{"formula": "Ga2Ca", "sg": "P63/mmc", "xc": "r2SCAN", "bulk resistivity at room temperature [μΩ·cm]": 31.4}
{"formula": "antifluorite magnesium silicide", "case": "-1.5% [001] uniaxial strain", "xc": "PBEsol", "G_Hill [GPa]": 45.20, "VRH-averaged elastic modulus E [GPa]": 107.9, "strain energy per atom [meV per atom]": 1.804, "uniaxial tensile stress (negative in compression) [GPa]": -1.663, "Poisson's ratio (Voigt–Reuss–Hill average)": 0.193, "polycrystalline longitudinal sound velocity [km s⁻¹]": 7.639, "measured": "unstrained Mg2Si (Fm-3m): shear modulus 47.6 GPa (Voigt average from measured stiffnesses), Poisson's ratio 0.18; unstrained Mg2Si (antifluorite, Fm-3m): Young's modulus 120 GPa"}
{"formula": "ZnMgO2", "sg": "P-6m2", "case": "+1% (0001) biaxial strain", "xc": "PET-MAD-S 1.6 (machine-learned potential)", "κl,avg (300 K) [W/m·K]": 29.20, "κ_lat ⊥ c at 300 K [W/m·K]": 23.20, "c-axis component of the lattice thermal conductivity tensor at 300 K [W/m·K]": 41.19, "κl,avg (300 K, no isotope scattering) [W/m·K]": 30.32}
{"formula": "LiTa2S4", "sg": "P-3m1", "case": "sheet, 2 layers", "xc": "r2SCAN", "calculated energy band gap [eV]": 0.00}
{"formula": "LiAlH", "sg": "P4/mmm", "xc": "r2SCAN+rVV10", "V/N [Å^3/atom]": 11.3}
{"formula": "AlZnLiF6", "sg": "P2", "xc": "r2SCAN", "STH binding energy [eV]": 1.37}
{"formula": "calcium hydride bromide", "sg": "P4/nmm", "xc": "G0W0 with the Bethe-Salpeter equation (from r2SCAN)", "energy of the lowest-lying direct excitonic state at the G₀W₀+BSE level [eV]": 6.25, "calculated Eb of the optical-gap exciton [eV]": 0.50}
{"formula": "cubic germanium selenide", "xc": "r2SCAN", "G_Hill [GPa]": 49.08, "VRH-averaged elastic modulus E [GPa]": 116.9, "elastic tensor component C11 [GPa]": 174.8, "elastic tensor component C12 [GPa]": 7.14, "elastic tensor component C44 [GPa]": 33.77, "Poisson's ratio (Voigt–Reuss–Hill average)": 0.191}
{"formula": "GaAl2BN4", "sg": "I-42m", "case": "+1.6% biaxial strain in the (100) plane", "xc": "PBEsol", "bulk modulus [GPa]": 216}
{"formula": "Ag2Sr", "sg": "P6/mmm", "xc": "r2SCAN+rVV10", "formation energy per atom [eV per atom]": -0.24}
{"formula": "UHgO4", "sg": "R-3m", "xc": "r2SCAN", "electronic contribution to the dielectric constant": 7.52}
{"formula": "calcium borohydride", "sg": "P3121", "xc": "DD-r2SCANH", "excess of the smallest direct bandgap over the fundamental bandgap at the DD-r2SCANH level [eV]": 0.03}